DFT results

HSE06+D3 gives CdAg$_2$GeSe$_3$S [Cm] a unit cell volume of 392.0 Å³, a number of atoms in the cell of 16 and a volume per atom of 24.50 Å³.
r2SCAN+rVV10 predicts that AlMn$_3$As$_3$ [Cm] has a cell volume V (154 atoms) of 2863 Å³ and a volume per atom of 18.59 Å³.
PBE gives β-zirconium monosilicide [Cmcm] a cell volume V of 141.7 Å³ and a number of formula units Z of 4.
r²SCAN gives Ru$_2$MgRbO$_8$ [P-3] a conventional cell volume of 199.3 Å³ and a number of formula units Z of 1.
r2SCAN+rVV10 predicts that YZrBi [I4/mmm] has a conventional cell volume of 315.1 Å³ and a number of formula units Z of 4.
PBEsol gives Mo$_6$Ta [I4/mmm] a unit cell volume of 218.7 Å³ and a number of atoms in the cell of 14.
PET-OMat-S (machine-learned potential) predicts that PtCoGeSi [P2$_1$] has a unit cell volume of 110.4 Å³ and a number of formula units Z of 2.
PBE predicts that CaGa4As4 [P-3m1] has a volume of the unit cell (Z = 1) of 214.0 Å³.
PET-OMat-S (machine-learned potential) gives SnGe$_3$Se$_4$ [Pm] a conventional cell volume of 201.8 Å³ and a number of atoms in the cell of 8.
HSE12s gives Sn$_4$Mn$_4$In$_3$Li [I4mm] a unit cell volume of 566.8 Å³, a number of atoms in the cell of 24 and a volume per atom of 23.62 Å³.
LDA predicts that spinel zinc indate has a volume of the unit cell (Z = 8) of 698.4 Å³.
HSE12 gives Ag2HgSnSe3Te [Cm] a conventional cell volume of 472.0 Å³ and a number of formula units Z of 2.
PBEsol gives Ni$_5$Te$_8$ [C2/m] a conventional cell volume of 542.2 Å³ and a number of formula units Z of 2.
r²SCAN predicts that Ga$_6$Ir$_2$ZrHf$_3$ [R3m] has a volume of the unit cell (hexagonal axes) of 592.6 Å³ and a number of formula units Z of 3.
AM05 gives gallium arsenide (GaAs) [P4$_2$/mnm] a conventional cell volume of 192.5 Å³ and a number of formula units Z of 4.
r²SCAN gives Hf$_2$Te$_3$ [R-3] a unit cell volume (hexagonal axes) of 843.6 Å³ and a number of atoms in the cell of 30.
PBEsol predicts that WV$_8$ [I4/mmm] has a unit-cell volume of 238.6 Å³, a number of formula units Z of 2 and a volume per atom of 13.26 Å³.
PET-OMat-S (machine-learned potential) gives LaAuSn [P63mc] a unit cell volume of 158.9 Å³ and a number of atoms in the cell of 6.
PBEsol predicts that AlRhRu$_2$ [P4/mmm] has a cell volume (4 atoms) of 54.13 Å³.
r²SCAN predicts that IrZrSb [F-43m] has a unit-cell volume (12 atoms) of 253.7 Å³.
r²SCAN predicts that AuPdHf [P4/nmm] has a unit cell volume of 105.1 Å³ and a number of formula units Z of 2.
MACE-MPA-0 (machine-learned potential) predicts that SnHfPb$_2$O$_6$ [Fm-3m] has a cell volume V of 566.3 Å³ and a number of formula units Z of 4.
r2SCAN+D3(BJ)-ATM predicts that TaScBa$_2$O$_6$ [P4/mmm] has a conventional cell volume of 139.2 Å³ and a number of atoms in the cell of 10.
HSE06 predicts that Th$_2$N$_2$S [P-3m1] has a unit cell volume of 96.00 Å³, a number of formula units Z of 1 and a volume per atom of 19.20 Å³.